Computed values

Compound & Symmetry & Case & Method & Remark & Result \\
\hline
tetragonal Cu2ZnPbS4 & No. 121 & - & DFT (r2SCAN) & - & frequency of the lowest Γ-point optical mode (negative values denote imaginary frequencies) 69.80 cm⁻¹; κ_L along the c axis at room temperature 5.894 W/m-K \\
orthorhombic Sc2NiZn & No. 38 & - & SevenNet-l3i5 (machine-learned potential) & - & frequency of the lowest Γ-point optical mode (negative values denote imaginary frequencies) 91.68 cm⁻¹ \\
tetragonal Mg4TiAg5 & No. 123 & - & PET-OMat-S (machine-learned potential) & doubtful: it relaxed to a cell whose proportions differ from the given one's by over 8% & frequency of the lowest Γ-point optical mode (negative values denote imaginary frequencies) 49.02 cm⁻¹ \\
TeAsF & P3m1 & - & PET-MAD-S 1.6+D3(BJ) (machine-learned potential) & doubtful: it relaxed to a cell whose proportions differ from the given one's by over 8% & frequency of the lowest Γ-point optical mode (negative values denote imaginary frequencies) 54.14 cm⁻¹ \\
rhombohedral AuAlTe2 & No. 166 & - & DFT (PBEsol) & - & frequency of the lowest Γ-point optical mode (negative values denote imaginary frequencies) 46.19 cm⁻¹ \\
tetragonal ordered SnSi1.5Ge0.5C2 & No. 119 & - & DFT (PBEsol) & - & frequency of the lowest Γ-point optical mode (negative values denote imaginary frequencies) 88.52 cm⁻¹ \\
monoclinic AgBS2 & No. 15 & - & HSE06+D3 & - & frequency of the lowest Γ-point optical mode (negative values denote imaginary frequencies) 46.26 cm⁻¹ \\
Li2CdSiSe4 & I-4 & - & DFT (r2SCAN) & - & frequency of the lowest Γ-point optical mode (negative values denote imaginary frequencies) 59.14 cm⁻¹; one-third of the trace of the high-frequency dielectric tensor 4.974; directionally averaged long-wavelength refractive index 2.230; signed birefringence (n_ε − n_ω) 0.072 \\
orthorhombic Hf3VCN3 & No. 47 & - & DFT (PBEsol) & - & frequency of the lowest Γ-point optical mode (negative values denote imaginary frequencies) 95.13 cm⁻¹ \\
trigonal Al3PSb2 & No. 156 & -1.6% strain applied along the [0001] axis & DFT (r2SCAN) & - & frequency of the lowest Γ-point optical mode (negative values denote imaginary frequencies) 38.56 cm⁻¹; isotropic average of the lattice thermal conductivity tensor at room temperature 24.25 W/m-K; κ_lat ⊥ c at room temperature 27.77 W/m-K; orientation-averaged phonon thermal conductivity at room temperature for isotopically pure material 24.69 W/m-K \\
tetragonal Fr2AuCl5 & No. 123 & at the lattice parameters of Fr2CuCl5 & DFT (r2SCAN) & - & frequency of the lowest Γ-point optical mode (negative values denote imaginary frequencies) 38.33 cm⁻¹ \\
hexagonal zinc diphosphide (ZnP2) & No. 194 & - & hybrid DFT (HSE06) & - & frequency of the lowest Γ-point optical mode (negative values denote imaginary frequencies) 53.59 cm⁻¹ \\
trigonal Ge2ZnS2Te & No. 156 & at the lattice parameters of Ge2SnS2Te & DFT (PBEsol) & - & frequency of the lowest Γ-point optical mode (negative values denote imaginary frequencies) 35.61 cm⁻¹ \\
monoclinic Ge2BiSbS5 & No. 8 & - & PET-MAD-S 1.6 (machine-learned potential) & - & frequency of the lowest Γ-point optical mode (negative values denote imaginary frequencies) -122.2 cm⁻¹ \\
trigonal ordered Cd0.25Zn0.75S0.75Te0.25 & No. 156 & -1.5% strain applied along the [1-100] axis & DFT (r2SCAN) & - & frequency of the lowest Γ-point optical mode (negative values denote imaginary frequencies) 38.84 cm⁻¹ \\
Ba2MgCd3Ge4 & C222 & +1% biaxial strain in the (001) plane, other dimensions held & DFT (PBEsol) & - & frequency of the lowest Γ-point optical mode (negative values denote imaginary frequencies) 30.32 cm⁻¹ \\
L21 TiFe2Sn & - & sheared by +5.4% between the [001] and [110] axes & hybrid DFT (HSE06) & - & frequency of the lowest Γ-point optical mode (negative values denote imaginary frequencies) 230.1 cm⁻¹ \\
monoclinic Bi2Ge2O7 & No. 12 & - & DFT (PBEsol) & - & frequency of the lowest Γ-point optical mode (negative values denote imaginary frequencies) 18.56 cm⁻¹; one-third of the trace of the high-frequency dielectric tensor 4.780; directionally averaged long-wavelength refractive index 2.186 \\
Ga4Al3PAs6 & R3m & - & DFT (PBEsol) & - & frequency of the lowest Γ-point optical mode (negative values denote imaginary frequencies) 36.05 cm⁻¹ \\
rhombohedral Y4Ru2Ag & No. 166 & - & PET-OMat-S (machine-learned potential) & - & frequency of the lowest Γ-point optical mode (negative values denote imaginary frequencies) 85.28 cm⁻¹ \\
AlVGe & P4/nmm & - & DFT (PBEsol) & - & frequency of the lowest Γ-point optical mode (negative values denote imaginary frequencies) 101.1 cm⁻¹ \\
orthorhombic MnPSe & No. 31 & - & DFT (r2SCAN) & - & frequency of the lowest Γ-point optical mode (negative values denote imaginary frequencies) 159.3 cm⁻¹ \\
cubic Ba2HfMoO6 & No. 225 & - & SevenNet-0 (machine-learned potential) & - & frequency of the lowest Γ-point optical mode (negative values denote imaginary frequencies) 86.86 cm⁻¹ \\
tetragonal GaAl4N2P3 & No. 119 & -2.4% (001) biaxial strain & DFT (PBEsol) & - & frequency of the lowest Γ-point optical mode (negative values denote imaginary frequencies) 80.11 cm⁻¹ \\